MS2 gives tetragonal BaSn2S3 (I4/mmm, No. 139) a volume of the conventional unit cell of 331.8 Å³ and a number of atoms in the cell of 12.
r²SCAN gives tetragonal SrIr2PtIn4 (P4/mmm, No. 123) a volume of the conventional unit cell of 178.6 Å³, a number of formula units Z of 1 and a volume per atom of 22.33 Å³.
PET-OMAD-S (machine-learned potential) predicts that vacancy-ordered double perovskite Rb2WCl6 (Fm-3m) has a volume of the conventional unit cell (Z = 4) of 954.5 Å³.
GGA-PBEsol gives trigonal HfZr2CN2 (P3m1, No. 156) a volume of the conventional unit cell of 71.82 Å³ and a number of atoms in the cell of 6.
r²SCAN gives tetragonal CaIr2GaP (P4/nmm, No. 129) a volume of the conventional unit cell (Z = 2) of 167.4 Å³.
DFT-LDA predicts that tetragonal La10OSe14 (I41/acd, No. 142) has a volume of the conventional unit cell (Z = 8) of 5046 Å³ and a volume per atom of 25.23 Å³.
r2SCAN+U+rVV10 gives monoclinic Sr2PbMnBr8 (P2/m, No. 10) a volume of the conventional unit cell (Z = 1) of 406.6 Å³ and a volume per atom of 33.88 Å³.
SevenNet-0 (machine-learned potential) gives trigonal Ta5MoCN5 (P3m1, No. 156) a volume of the conventional unit cell (Z = 1) of 131.3 Å³.
r²SCAN gives triclinic LiAgAl2Se3Te (P1, No. 1) a volume of the conventional unit cell (Z = 1) of 203.4 Å³ and a volume per atom of 25.42 Å³.
PET-OMat-S+D3(BJ) (machine-learned potential) gives monoclinic BiSeS (C2/m, No. 12) a volume of the conventional unit cell (24 atoms) of 592.0 Å³.
r²SCAN predicts that monoclinic Mo2CoS4 (C2/m, No. 12) has a volume of the conventional unit cell of 212.7 Å³, a number of formula units Z of 2 and a volume per atom of 15.19 Å³.
rev-vdW-DF2 predicts that rutile SnO2 (P42/mnm, No. 136) has a volume of the conventional unit cell (Z = 2) of 74.38 Å³ and a volume per atom of 12.40 Å³.